With PET-OMat-S (machine-learned potential), we obtain for ZrTi$_{2}$N$_{3}$ [P-3m1] a volume of the unit cell (Z = 1) of 62.79 Å³.

Calculations on CaAg$_{24}$Mg$_{7}$F$_{48}$ [P-1] with r²SCAN yield a volume of the conventional unit cell of 1075 Å³ and a number of atoms in the cell of 80.

With r²SCAN, we obtain for Zr$_{8}$Re [P-6m2] a volume of the conventional unit cell of 197.5 Å³, a number of atoms in the cell of 9 and a volume per atom of 21.94 Å³.

Calculations on Cu$_{2}$TeSe [P-6m2] with MS2 yield a unit cell volume of 72.09 Å³, a number of atoms in the cell of 4 and a volume per atom of 18.02 Å³.

With LAK, we obtain for NaInSe$_{2}$ [R-3m] a cell volume (hexagonal axes, Z = 3) of 296.0 Å³.

With PBEsol, we obtain for δ-Pd$_{2}$Al$_{3}$ [P-3m1] a conventional cell volume of 78.90 Å³, a number of atoms in the cell of 5 and a volume per atom of 15.78 Å³.

With r²SCAN, we obtain for Ba$_{3}$Y$_{2}$WO$_{9}$ [Immm] a unit cell volume of 932.4 Å³ and a number of formula units Z of 4.

With PET-OMat-S (machine-learned potential), we obtain for FeWP$_{2}$ [P6$_{3}$/mmc] a conventional cell volume (Z = 2) of 106.1 Å³.

Calculations on Sr$_{2}$PbSn [Amm2] with r²SCAN yield a volume of the unit cell of 285.7 Å³ and a number of formula units Z of 2.

With MACE-MPA-0 (machine-learned potential), we obtain for Hf3TiO8 [P-4m2] a unit-cell volume of 132.0 Å³ and a number of formula units Z of 1.

Calculations on AuAl [P2$_{1}$/c] with r²SCAN yield a unit cell volume (Z = 4) of 139.8 Å³.

Calculations on MgMnO$_{2}$ [R3m] with PET-OMat-S (machine-learned potential) yield a cell volume V (hexagonal axes, Z = 6) of 318.7 Å³.

With LDA, we obtain for LuCuSi [P6$_{3}$mc] a volume of the conventional unit cell (Z = 2) of 96.80 Å³.

With LDA, we obtain for MgInCu$_{4}$ [F-43m] a unit cell volume (Z = 4) of 322.8 Å³.

With vdW-DF-C09, we obtain for CrVO4-type GaPO$_{4}$ a conventional cell volume of 247.5 Å³ and a number of atoms in the cell of 24.

Calculations on Ga4SnS7 [Pc] with r²SCAN yield a cell volume of 563.5 Å³ and a number of atoms in the cell of 24.

Calculations on SnGeSe4 [P-42c] with r²SCAN yield a unit cell volume of 353.9 Å³ and a number of formula units Z of 2.

Calculations on cubic CdTe with PBE yield a unit cell volume of 290.4 Å³ and a number of formula units Z of 4.

With r²SCAN, we obtain for Sc2Zr [P63/mmc] a cell volume V of 146.2 Å³, a number of atoms in the cell of 6 and a volume per atom of 24.37 Å³.

With r²SCAN, we obtain for NiO [P3m1] a conventional cell volume of 110.3 Å³ and a number of atoms in the cell of 10.

Calculations on MgTiMo$_{2}$O$_{6}$ [Imm2] with HSE06 yield a unit cell volume of 226.6 Å³ and a number of formula units Z of 2.

Calculations on MoCu$_{3}$Ga$_{3}$ [R3] with r²SCAN yield a volume of the unit cell (hexagonal axes) of 293.2 Å³ and a number of atoms in the cell of 21.

Calculations on RbKAgAs [P2$_{1}$/m] with PET-MAD-S 1.6 (machine-learned potential) yield a unit cell volume of 250.5 Å³ and a number of atoms in the cell of 8.

Calculations on LaRuSi$_{3}$ [I4mm] with r²SCAN yield a unit cell volume of 181.2 Å³ and a number of atoms in the cell of 10.

With optB88-vdW, we obtain for Nb$_{4}$InB$_{2}$P [P-6m2] a unit cell volume (Z = 1) of 124.9 Å³.

With r²SCAN, we obtain for Ge$_{2}$MoO$_{7}$ [I2$_{1}$2$_{1}$2$_{1}$] a volume of the conventional unit cell of 612.4 Å³ and a number of atoms in the cell of 40.

With r²SCAN, we obtain for LaYMo$_{2}$C$_{3}$ [Cm] a volume of the conventional unit cell (Z = 2) of 222.6 Å³ and a volume per atom of 15.90 Å³.

Calculations on TiTaRe$_{2}$ [Pmmm] with HSE06 yield a cell volume V of 61.94 Å³ and a number of atoms in the cell of 4.

With PBEsol, we obtain for ZrWSn$_{2}$S$_{8}$ [C2/m] a unit-cell volume of 546.4 Å³ and a number of atoms in the cell of 24.

Calculations on LuCo$_{3}$ [R-3m] with revPBE yield a unit cell volume (hexagonal axes, 36 atoms) of 518.4 Å³ and a volume per atom of 14.40 Å³.

With MS0, we obtain for La$_{2}$GaNiB$_{2}$N$_{2}$ [P-4m2] a volume of the conventional unit cell of 108.0 Å³, a number of formula units Z of 1 and a volume per atom of 13.51 Å³.

With PBEsol, we obtain for CoCO$_{3}$ [R-3c] a unit cell volume (hexagonal axes, Z = 6) of 269.4 Å³.